Simulation summary

formula & space group & method & result \\
\hline
tetragonal InScY$_{2}$C & P4/mmm, #123 & r²SCAN & second-order elastic constant C$_{11}$ 195 GPa; second-order elastic constant C$_{12}$ 26.0 GPa; second-order elastic constant C$_{13}$ 43.1 GPa; second-order elastic constant C$_{33}$ 187 GPa; second-order elastic constant C$_{44}$ 77.3 GPa; second-order elastic constant C$_{66}$ 62.3 GPa \\
monoclinic BaTe$_{3}$O$_{8}$ & C2/c, #15 & r²SCAN & second-order elastic constant C$_{44}$ 28.6 GPa; second-order elastic constant C$_{55}$ 39.0 GPa; second-order elastic constant C$_{66}$ 20.9 GPa; second-order elastic constant C$_{15}$ -8.9 GPa; second-order elastic constant C$_{25}$ 7.8 GPa; second-order elastic constant C$_{35}$ 17.9 GPa \\
orthorhombic GaRh$_{6}$V$_{5}$ & Immm, #71 & r²SCAN & second-order elastic constant C$_{11}$ 305 GPa; second-order elastic constant C$_{12}$ 177 GPa; second-order elastic constant C$_{13}$ 173 GPa; second-order elastic constant C$_{22}$ 357 GPa; second-order elastic constant C$_{23}$ 181 GPa; second-order elastic constant C$_{33}$ 329 GPa \\
triclinic Pd$_{13}$S$_{2}$ & P$\bar{1}$, #2 & r²SCAN & second-order elastic constant C$_{44}$ 19.3 GPa; second-order elastic constant C$_{55}$ 29.8 GPa; second-order elastic constant C$_{66}$ 24.6 GPa; second-order elastic constant C$_{14}$ -13.2 GPa; second-order elastic constant C$_{15}$ 5.1 GPa; second-order elastic constant C$_{16}$ 0.2 GPa \\
monoclinic MnZn$_{4}$Se$_{5}$ & Cm, #8 & r²SCAN & second-order elastic constant C$_{44}$ 31.9 GPa; second-order elastic constant C$_{55}$ 26.7 GPa; second-order elastic constant C$_{66}$ 19.7 GPa; second-order elastic constant C$_{15}$ 3.3 GPa; second-order elastic constant C$_{25}$ 7.5 GPa; second-order elastic constant C$_{35}$ -10.7 GPa \\
monoclinic C$_{10}$H$_{11}$N$_{3}$O & Cc, #9 & r2SCAN+rVV10 & second-order elastic constant C$_{46}$ 3.5 GPa \\
tetragonal InAg$_{5}$Ca & I$\bar{4}$m2, #119 & r²SCAN & second-order elastic constant C$_{11}$ 104 GPa; second-order elastic constant C$_{12}$ 68.4 GPa; second-order elastic constant C$_{13}$ 54.2 GPa; second-order elastic constant C$_{33}$ 136 GPa; second-order elastic constant C$_{44}$ 13.1 GPa; second-order elastic constant C$_{66}$ 30.7 GPa \\
monoclinic strontium selenate (SrSeO$_{4}$) & P2$_{1}$/c, #14 & r²SCAN & second-order elastic constant C$_{46}$ -7.0 GPa \\
tetragonal AuAgMg$_{2}$ & P4/mmm, #123 & r²SCAN & second-order elastic constant C$_{11}$ 98.1 GPa; second-order elastic constant C$_{12}$ 71.6 GPa; second-order elastic constant C$_{13}$ 70.8 GPa; second-order elastic constant C$_{33}$ 100 GPa; second-order elastic constant C$_{44}$ 54.9 GPa; second-order elastic constant C$_{66}$ 56.9 GPa \\
monoclinic lithium iron(III) diphosphate (LiFeP$_{2}$O$_{7}$) & P2$_{1}$, #4 & r2SCAN+U & second-order elastic constant C$_{11}$ 147 GPa; second-order elastic constant C$_{12}$ 39.1 GPa; second-order elastic constant C$_{13}$ 47.0 GPa; second-order elastic constant C$_{22}$ 123 GPa; second-order elastic constant C$_{23}$ 49.0 GPa; second-order elastic constant C$_{33}$ 130 GPa \\
rhombohedral V$_{2}$Zn$_{2}$BaO$_{8}$ & R$\bar{3}$, #148 & r²SCAN & second-order elastic constant C$_{15}$ 9.2 GPa \\
monoclinic Au$_{2}$Ni$_{2}$La$_{3}$ & C2/m, #12 & r²SCAN & second-order elastic constant C$_{44}$ 22.6 GPa; second-order elastic constant C$_{55}$ 26.5 GPa; second-order elastic constant C$_{66}$ 11.5 GPa; second-order elastic constant C$_{15}$ 3.0 GPa; second-order elastic constant C$_{25}$ 6.8 GPa; second-order elastic constant C$_{35}$ 2.9 GPa \\
C9H13NO2S & P21 & r2SCAN+rVV10 & second-order elastic constant C$_{44}$ 6.2 GPa; second-order elastic constant C$_{55}$ 9.0 GPa; second-order elastic constant C$_{66}$ 8.1 GPa; second-order elastic constant C$_{15}$ -0.5 GPa; second-order elastic constant C$_{25}$ -0.8 GPa; second-order elastic constant C$_{35}$ 5.5 GPa \\
cubic AgPtSc$_{4}$ & F$\bar{4}$3m, #216 & r²SCAN & second-order elastic constant C$_{11}$ 133 GPa; second-order elastic constant C$_{12}$ 61.4 GPa; second-order elastic constant C$_{44}$ 24.3 GPa \\
rhombohedral Ta$_{3}$TiCa$_{3}$N$_{8}$ & R$\bar{3}$m, #166 & r²SCAN & second-order elastic constant C$_{11}$ 437 GPa; second-order elastic constant C$_{12}$ 97.4 GPa; second-order elastic constant C$_{13}$ 78.8 GPa; second-order elastic constant C$_{33}$ 342 GPa; second-order elastic constant C$_{44}$ 112 GPa; second-order elastic constant C$_{14}$ -17.3 GPa \\
rhombohedral silicon monophosphide (SiP) & R3m, #160 & r2SCAN+rVV10 & second-order elastic constant C$_{11}$ 188 GPa; second-order elastic constant C$_{12}$ 36.0 GPa; second-order elastic constant C$_{13}$ 9.3 GPa; second-order elastic constant C$_{33}$ 30.8 GPa; second-order elastic constant C$_{44}$ 11.3 GPa; second-order elastic constant C$_{14}$ 3.3 GPa \\